Co2(OH)3Br (C2/m), at 300 K | r²SCAN+U | cubic forces at classical thermal displacements percent of harmonic 19
GeS2 (P42/nmc), at 600 K | r²SCAN+rVV10 | cubic forces at classical thermal displacements percent of harmonic 22 | four phonon percent of heat carrying phonons scattering 16 | tunnelling percent of conductivity 2
InSiO3 (P-31m), temp. 300 K | r2SCAN | cubic forces at classical thermal displacements percent of harmonic 11 | four phonon percent of heat carrying phonons scattering 3 | tunnelling percent of conductivity 1
MoZnN2 (P63/mmc), temp. 600 K | r2SCAN | cubic forces at classical thermal displacements percent of harmonic 16 | four phonon percent of heat carrying phonons scattering 24 | tunnelling percent of conductivity 5
BiMgSrF (P4/nmm), temp. 600 K | r²SCAN+rVV10 | cubic forces at classical thermal displacements percent of harmonic 29 | four phonon percent of heat carrying phonons scattering 15 | tunnelling percent of conductivity 11
AlSiP3 (Pnma), temp. 600 K | r2SCAN | cubic forces at classical thermal displacements percent of harmonic 21 | four phonon percent of heat carrying phonons scattering 11 | tunnelling percent of conductivity 8
Mg3BN3 (P4/mmm), temp. 600 K | r2SCAN | cubic forces at classical thermal displacements percent of harmonic 22 | four phonon percent of heat carrying phonons scattering 24 | tunnelling percent of conductivity 10
Mn2Pt2O7 (Fd-3m), at 600 K | r²SCAN+U | cubic forces at classical thermal displacements percent of harmonic 17 | four phonon percent of heat carrying phonons scattering 11 | tunnelling percent of conductivity 17